DFT results

[DFT (r2SCAN)] ReThB4 (Cmmm, orthorhombic): Re εr at 633 nm wavelength = 9.4, ε2 at 633 nm = 15
[DFT (r2SCAN)] Ga2Sr3 (C2/c, monoclinic): Re εr at 633 nm wavelength = -5.7, ε2 at 633 nm = 12
[DFT (r2SCAN)] Ga3Mg2Ba (Cmcm, orthorhombic): Re εr at 633 nm wavelength = -0.18, ε2 at 633 nm = 27
[DFT (r2SCAN)] AuHf2C (Cmcm, orthorhombic): Re εr at 633 nm wavelength = 5.4, ε2 at 633 nm = 15
[DFT (r2SCAN)] Ni2Ta3Si (Fd-3m, cubic): ε2 at 633 nm = 21
[DFT (r2SCAN)] Ga4Ir3Ru (Pmmm, orthorhombic): Re εr at 633 nm wavelength = 3.1, ε2 at 633 nm = 16
[DFT (r2SCAN)] InPd4Nb (C2/m, monoclinic): Re εr at 633 nm wavelength = 2.1, ε2 at 633 nm = 25
[DFT (r2SCAN)] Ir3NpCa2 (R-3m, rhombohedral): Re εr at 633 nm wavelength = 8.0, ε2 at 633 nm = 21
[DFT (r2SCAN)] Ti2C (dititanium carbide) (Pbcn, orthorhombic): Re εr at 633 nm wavelength = 1.6, ε2 at 633 nm = 13
[DFT (r2SCAN)] Ni7Y3Ge4 (C2/m, monoclinic): Re εr at 633 nm wavelength = -2.0, ε2 at 633 nm = 18
[DFT (r2SCAN)] InAuGd (P-62m, hexagonal): Re εr at 633 nm wavelength = 0.56, ε2 at 633 nm = 24
[DFT (r2SCAN)] AlGa2Mg (Pnma, orthorhombic): Re εr at 633 nm wavelength = -26, ε2 at 633 nm = 40
[DFT (r2SCAN)] Au5SrSb2 (Immm, orthorhombic): Re εr at 633 nm wavelength = -2.6, ε2 at 633 nm = 21
[DFT (r2SCAN)] PtHo2 (Pnma, orthorhombic): Re εr at 633 nm wavelength = 2.7, ε2 at 633 nm = 18
[DFT (r2SCAN)] ZrHfB3 (Cmcm, orthorhombic): Re εr at 633 nm wavelength = 5.8, ε2 at 633 nm = 18
[DFT (r2SCAN)] Au2Pt3La (P6/mmm, hexagonal): Re εr at 633 nm wavelength = -3.4, ε2 at 633 nm = 23
[DFT (r2SCAN)] InAgSr2 (P2_1/m, monoclinic): Re εr at 633 nm wavelength = -5.8, ε2 at 633 nm = 10
[DFT (r2SCAN)] EuAl4 (I4/mmm): Re εr at 633 nm wavelength = 4.6, ε2 at 633 nm = 30
[DFT (r2SCAN)] Sr3W2N6 (I4/mmm): Re εr at 633 nm wavelength = 8.7, ε2 at 633 nm = 3.6
[DFT (r2SCAN)] ordered Sr0.5Ca0.5Rh2 (F-43m, cubic): Re εr at 633 nm wavelength = -14, ε2 at 633 nm = 18
[DFT (r2SCAN)] LuGa2 (Imma): Re εr at 633 nm wavelength = 4.2, ε2 at 633 nm = 20
[DFT (r2SCAN)] RuFe2MgC (P4/mmm, tetragonal): Re εr at 633 nm wavelength = 5.0, ε2 at 633 nm = 16
[r2SCAN+rVV10] Sn2Ca6NS (Fm-3m, cubic): Re εr at 633 nm wavelength = 12, ε2 at 633 nm = 3.2
[DFT (r2SCAN)] Pt3Al (P4/mbm): Re εr at 633 nm wavelength = 4.7, ε2 at 633 nm = 31
[DFT (r2SCAN)] Pd8Sc (I4/mmm, tetragonal): Re εr at 633 nm wavelength = -7.8, ε2 at 633 nm = 17
[DFT (r2SCAN)] Pt2Cu5Al (Pbam): Re εr at 633 nm wavelength = -11, ε2 at 633 nm = 15
[DFT (r2SCAN)] Ga4RhCo2 (I4/mmm, tetragonal): Re εr at 633 nm wavelength = -1.5, ε2 at 633 nm = 18
[DFT (r2SCAN)] Rh3Nb (P6_3/mmc, hexagonal): Re εr at 633 nm wavelength = 23, ε2 at 633 nm = 33
[DFT (r2SCAN)] RhCoVGe (I-4m2, tetragonal): Re εr at 633 nm wavelength = 14, ε2 at 633 nm = 31
[DFT (r2SCAN)] Ga2CuPdSr (P4/nmm, tetragonal): Re εr at 633 nm wavelength = -16, ε2 at 633 nm = 13
[DFT (r2SCAN)] Zn4La3Ge2 (C2/m, monoclinic): Re εr at 633 nm wavelength = 3.4, ε2 at 633 nm = 19
[DFT (r2SCAN)] Ag2Cu7Ca3 (R-3m, rhombohedral): Re εr at 633 nm wavelength = -10, ε2 at 633 nm = 6.3